DFT results

compound	system	functional	remark	defect formation energy E_f in the +1 charge state [eV]	defect formation energy E_f in the 0 charge state [eV]
O₀.₆₃₆₄La₀.₁₈₁₈Hf₀.₁₈₁₈ glass	interstitial sodium atom, average over sites, Fermi level at the valence band maximum, chemical potential of Na set to bcc metal	r²SCAN	the same calculation in HSE06 failed its lab check; a learned potential made the glass	-3.01	0.71